Computed values

Task: estimate the PBEsol result for HfZr₃V₄Sn₄ (space group Amm2) (remark: doubtful: the cell and its end members may not have kept one structure).
Answer: energy of mixing from HfVSn and ZrVSn in the I4/mmm structure -0.166 meV/atom